Computed values

- AgB4O6F (space group C2), (001) surface, ending in O over BO: r²SCAN O surface-atom displacement along the outward normal, referenced to the slab center -0.04 angstrom
- Ba3CaFe2O9 (space group P-3m1): PBEsol+DMFT largest screened d-shell local moment in the paramagnetic phase 2.904 μB, instantaneous d-shell moment (maximum over sites) 3.167 μB
- Li6PdH8 (space group Fm-3m): r²SCAN calculated E_gap 0.00 eV
- Ca2FeTa2O8 (space group C2/c): HSE calculated minimum direct energy gap 3.42 eV, calculated fundamental gap including spin–orbit effects 3.36 eV
- Nb2Mo2C3 (space group C2/m): r²SCAN 450 nm reflectance 51 %, 550 nm reflectance 56 %, 633 nm reflectance 56 %, 650 nm reflectance 56 %
- CsSrTlI6 (space group P312): GGA-PBEsol C33 5.58 GPa, C44 3.78 GPa, Poisson's ratio (Hill) 0.390, polycrystalline longitudinal elastic wave velocity vl 1.502 km/s, vt (polycrystal) 0.638 km/s, Debye temperature derived from elastic moduli 57.56 K
- wurtzite aluminum arsenide (space group P63mc), Al vacancy (V_Al): r²SCAN with HSE06 band edges (remark: further charges may be stable) number of unpaired electrons in the +3 charge state 0.00, number of unpaired electrons in the 0 charge state 1, number of unpaired electrons in the -1 charge state 2, number of unpaired electrons in the -2 charge state 1, number of unpaired electrons in the -3 charge state 0.00
- YbIn2O4 (space group C2/m), lattice parameters set to YbFe2O4 values: HSE (remark: 4f levels left out) calculated E_gap 2.36 eV
- BaPdCuSb2 (space group P4/nmm), (100) surface plane, film thickness 4.7 Å: r²SCAN+SOC E_vac − EF 3.49 eV
- Al2B3P4Sb (space group R3m): HSE calculated minimum direct band gap 1.778 eV
- Na2SiSe3 (space group Cmc21): perturbation theory (r²SCAN) ε_inf specified in the AMSET settings 4.1
- MgFe3Al9 (space group C2/m): r²SCAN Fe 3d orbital occupancy per atom 7.0, occupied Fe 3d band centre relative to EF -2.25 eV, Al 3p orbital occupancy per atom 2.3, occupied Al 3p band centre relative to EF -4.06 eV
- wurtz-kesterite copper zinc silicon sulfide: CAM-B3LYP calculated E_gap 6.05 eV; vs measured: Cu2ZnSiS4 (orthorhombic, wurtzite-derived, Pmn21): band gap = 2.94 eV
- SrCaMgSbP (space group Cmc21), p-type transport: r²SCAN + spin-orbit coupling (remark: The undoped crystal's own electrons and holes change the coefficient by 10 μV/K or more up to 10¹⁸ per cm³ at 900 K, and the second set's often at heavier doping and lower temperature too. Those values hang on the gap, and on giving electrons and holes the same relaxation time. r2SCAN usually makes a gap too narrow. HSE06 gives these bands a gap of 1.39 eV) Seebeck coefficient (1e+18 cm⁻³ doping, 600 K) 592 μV/K, Seebeck coefficient (1e+19 cm⁻³ doping, 600 K) 394 μV/K, Seebeck coefficient (1e+20 cm⁻³ doping, 600 K) 207 μV/K, Seebeck coefficient (1e+21 cm⁻³ doping, 600 K) 71 μV/K
- BiScO3 (space group C2/c), N on O's site, site 8f at 0.16 0.46 0.37, in the growth that favours it most: r²SCAN with HSE06 band edges formation energy E_f of the defect with charge +3 for a Fermi level at the top of the valence band -0.11 eV, formation energy E_f of the defect with charge +2 for a Fermi level at the top of the valence band 1.25 eV, formation energy E_f of the defect with charge 0 for a Fermi level at the top of the valence band 3.94 eV, formation energy E_f of the defect with charge -1 for a Fermi level at the top of the valence band 5.32 eV
- NH4FeCl4 (space group I41/a): r²SCAN+U+rVV10 formation energy relative to the convex hull 0.0 meV/atom, crystallographic density Dx 2.05 g/cm³
- YMgSi2 (space group I41/amd): r²SCAN mean Bader effective charge QB of Y 1.63 e, mean Bader effective charge QB of Mg 1.43 e, mean Bader effective charge QB of Si -1.53 e
- Ba2MnSi2O7Cl (space group P4bm): r²SCAN+U heat of formation -3.04 eV atom⁻¹
- KGdTe2O8 (space group Cmcm): r²SCAN average volume per atom 13.4 A^3/atom
- Hf4Zr6Co9AuSn2Bi8 (space group P-4), temperature: 900, carriers: electrons, doping: 19: AMSET, without screening, in r²SCAN with spin-orbit coupling AMSET-calculated electron mobility μe at 900 K 6 cm2/V·s, Seebeck coefficient calculated with AMSET at 900 K and an electron concentration of 10¹⁹ cm⁻³ -584 μV/K, (S²σ)_max (n-type, T = 900 K, AMSET) 33.2 μW/(cm K²)
- C3H6N4O5 (space group P21/c): r²SCAN+rVV10 shifted to the HSE06 gap direct absorption edge (α = 1 μm⁻¹) 5.20 eV, calculated excess of the optical onset over the energy gap 0.03 eV, direct absorption edge (α = 10 μm⁻¹) 5.29 eV, direct absorption coefficient at 589 nm 0.00 per μm, ideal PCE at 0.5 μm absorber thickness (direct transitions only) 0.0 %
- RbYGeSe3 (space group P21/m): r²SCAN+rVV10 distance between the nearest germanium and selenium atoms 2.45 angstrom, distance between the nearest yttrium and selenium atoms 2.82 angstrom, distance between the nearest rubidium and selenium atoms 3.42 angstrom
- antifluorite potassium selenide (space group Fm-3m): rev-vdW-DF2 calculated minimum direct energy gap 2.14 eV
- Ag2BeSnS4 (space group I-4), F-for-S substitution (F_S), at the chemical potential limit most favorable to the defect: r²SCAN with HSE06 band edges formation energy E_f of the defect with charge +1 for a Fermi level at the top of the valence band 0.83 eV, formation energy E_f of the defect with charge 0 for a Fermi level at the top of the valence band 1.82 eV, formation energy E_f of the defect with charge -1 for a Fermi level at the top of the valence band 2.86 eV